Compound & Symmetry & Case & Method & Remark & Result \\
\hline
CoAlW2O8 & P-1 & - & r²SCAN+U & - & largest spin moment within a sphere 2.52 μB \\
Rb3Ag3P2 & R-3m & - & HSE06 & - & theoretical band gap 2.00 eV \\
4H-SiC & - & chromium interstitial migration, q=0 & RPA+ on r²SCAN's orbitals & At the highest saddle the closed shell isn't the lowest electronic state; If the spin changes on the way, to 2 unpaired electrons, the barrier in r2SCAN in the smaller cell could be as low as 3.01 eV; If the spin changes on the way, to 4 unpaired electrons, the barrier in r2SCAN could be as low as 2.60 eV; If the spin changes on the way, to 4 unpaired electrons, the barrier in HSE06 could be as low as 2.50 eV; this method missed its lab check & migration barrier (within the (0 0 1) plane) 3.36 eV \\
CsBr₂ & I4/mmm, no. 139 & - & r²SCAN+rVV10 & - & electron density of states mass 2.5 m_e; effective density of conduction states at 300 K 1e+20 per cm³; distance to the next conduction band 2.39 eV; hole mass 1.0 m_e; hole density of states mass 4.6 m_e; effective density of valence states at 300 K 2.5e+20 per cm³ \\
Pb₃Si₃N₈ & P6̄, no. 174 & - & HSE06 & - & theoretical band gap 1.31 eV \\
CuAlSn₂ & P2₁, no. 4 & - & r2SCAN & - & net magnetic moment 0.00 μB/atom \\
Mg₂Ga₂Se₃S₂ & P3̄m1, no. 164 & - & r²SCAN+rVV10 and r²SCAN & - & strongest infrared line 260 cm-1; strongest infrared line's intensity 1294 km/mol; total infrared intensity 2875 km/mol; highest polar longitudinal frequency 454 cm-1 \\
Fm-3m Co(110) on P42/mnm RuO2(100) & - & - & r²SCAN+rVV10 & - & work of separation 2.95 J/m²; shortest distance across 1.89 Å \\
NbCoMo₄ & Cmm2, no. 35 & - & PBEsol & without LO-TO splitting & highest zone-center phonon frequency 273 cm-1 \\
B₆AsP₅ & C2, no. 5 & (1 0 0)-oriented surface & r2SCAN & - & surface energy 1.95 J/m2 \\
BaSm2PtO5 & P4/mbm & Mg on Sm's site & HSE06 & further charges may be stable; 4f levels left out & transition level above valence band (0/-1) 0.40 eV; transition level below conduction band (0/-1) 3.50 eV \\
ThU₃C₄ & Cmmm, no. 65 & - & r2SCAN & - & density 12.59 g/cm³; energy above competing phases 28 meV/atom; cohesive energy 6.88 eV/atom; states at Fermi level 0.61 per eV per atom \\
CaGeI₄ & C2/m, no. 12 & - & RS-DDH & - & theoretical band gap 3.44 eV \\
NaLiTiN₂ & C2/m, no. 12 & - & r2SCAN & - & field gradient Vzz (Na) -1.66 ×10²¹ V/m²; field gradient's asymmetry (Na) 0.35; quadrupole coupling size (Na) 4.16 MHz; highest NQR line (Na) 2.12 MHz; field gradient Vzz (Li) 0.069 ×10²¹ V/m²; field gradient's asymmetry (Li) 0.23 \\
ZnCo₃Fe₈O₁₆ & P4̄m2, no. 115 & - & r²SCAN+U with independent particles and r²SCAN+U's gap, at long wavelengths & - & long-wave birefringence by independent particles 0.000; long-wave refractive index by independent particles 2.30 \\
ScCu₄Al & F4̄3m, no. 216 & - & r2SCAN & - & nearest neighbours (Cu–Cu) 2.43 Å; nearest neighbours (Cu–Al) 2.86 Å; nearest neighbours (Sc–Cu) 2.86 Å \\
Y2ScNa3O6 & C2/m & on the lattice of Y2ScCu3O6 & r²SCAN+D3(BJ) & - & theoretical band gap 2.55 eV \\
Fe2P2O7 & P21/c & at 300 K & r²SCAN+U & - & cubic forces at classical thermal displacements percent of harmonic 13 \\
SrPd₅Ag₇ & Imm2, no. 44 & - & r2SCAN & - & reflectance (450 nm) 49 %; reflectance (550 nm) 54 %; reflectance (633 nm) 58 %; reflectance (650 nm) 58 % \\
hexagonal WS₂(0001)/rhombohedral ZnPdF₆(011̄2) junction & - & - & r²SCAN+rVV10 & - & work of separation 0.31 J/m²; shortest distance across 2.76 Å; interface dipole -2.21 eV \\
NbRhAl₂ & P4/mmm, no. 123 & - & MACE-MPA-0 (machine-learned potential) & without LO-TO splitting & highest zone-center phonon frequency 354 cm-1 \\
BaC₂ & C2/c, no. 15 & p-type conduction & r²SCAN + SOC & - & Seebeck coefficient at 900 K (doping 1e+18 per cm³) 859 μV/K; Seebeck coefficient at 900 K (doping 1e+19 per cm³) 660 μV/K; Seebeck coefficient at 900 K (doping 1e+20 per cm³) 462 μV/K; Seebeck coefficient at 900 K (doping 1e+21 per cm³) 265 μV/K \\
Sc₅HfZr₂ & Pbam, no. 55 & - & r2SCAN & - & absorption of a small sphere in water (400 to 700 nm) 20 μm²/μm³; absorption of a small sphere in water (700 to 1350 nm) 5.7 μm²/μm³ \\
MgCuP & P6̄2m, no. 189 & - & r2SCAN & - & absorption of a small sphere in water (400 to 700 nm) 4.6 μm²/μm³; absorption of a small sphere in water (700 to 1350 nm) 0.28 μm²/μm³ \\
Sb₃Cl₁₄Br & I4/m, no. 87 & - & PBEsol & - & theoretical smallest direct gap 0.871 eV \\
Y3CuTe2 & C2/m & - & r²SCAN+rVV10 & - & states at Fermi level with spin-orbit coupling 0.78 per eV per atom \\
WZr4TiN6 & P4mm & - & AM05 & - & density of states within about 0.4 eV of the Fermi level 0.440 states/eV per atom \\
SiGeSe₂S₂ & P1, no. 1 & 1 + 1 superlattice & HSE06+D3 & - & density 3.314 g/cm³; mean distance to the nearest neighbour 2.195 Å; lattice constant a 6.116 Å; lattice constant b 6.564 Å; lattice constant c 8.269 Å; mean distance from S to its 2 nearest neighbours 2.182 Å \\
Cd₂Hg₄Se₃S₃ & P1, no. 1 & - & MACE-MPA-0+D3(BJ) (machine-learned potential) & - & volume 27.6 Å³/atom \\
Ra₃Ga₂O₅F₂ & I4/mmm, no. 139 & (0 0 1)-oriented surface & r2SCAN & - & surface ionization energy 3.63 eV \\
TiTaMo & P3m1 & - & r2SCAN & - & theoretical band gap with spin-orbit coupling 0.00 eV \\
In0.978B0.022As & F-43m & random alloy & HSE06 & - & theoretical band gap with spin-orbit coupling 0.35 eV \\